Within r2SCAN with HSE06 band edges, an O monovacancy in Ca2HfO4 (Pbam, #55) (Wyckoff position 4g (0.23, 0.04, 0)) (remark: further charges may be stable) is found to have a luminescence band width at 300 K for capture of a hole by the defect with charge +1 of 0.66 eV.
Within r2SCAN with HSE06 band edges, K substituting for Ba in Ba2SrWO6 (R-3, #148) is found to have an emission bandwidth at 300 K for electron capture by a center of charge 0 of 0.77 eV.
A Zr self-interstitial in ordered Hf0.75Zr0.25O2 (P-1, #2) was studied in r2SCAN with HSE06 band edges (remark: further charges may be stable), where its luminescence band width at 300 K for capture of a hole by the defect with charge +3 equals 0.63 eV.
Within r2SCAN with HSE06 band edges, Mg substituting for Cu in CuNb3O8 (P21/c, #14) (remark: further charges may be stable) is found to have a luminescence band width at 300 K for capture of a hole by the defect with charge 0 of 0.39 eV.
Al substituting for Mg in huntite CaMg3(CO3)4 was studied in r2SCAN with HSE06 band edges, where its luminescence band width at 300 K for capture of a hole by the defect with charge 0 equals 1.20 eV.
Within r2SCAN with HSE06 band edges, a Be monovacancy in MgBeS2 (I-42d, #122) (remark: further charges may be stable) is found to have an emission bandwidth at 300 K for electron capture by a center of charge -1 of 0.43 eV.
A Mg monovacancy in magnesium metastannate (R3c, #161) was studied in r2SCAN with HSE06 band edges, where its emission bandwidth at 300 K for electron capture by a center of charge -1 equals 0.65 eV.